Simulation summary

- HfTi₂CN₂ (Imm2, orthorhombic): PBEsol unit cell volume 123.6 Å³, number of formula units Z 2, volume per atom 10.30 Å³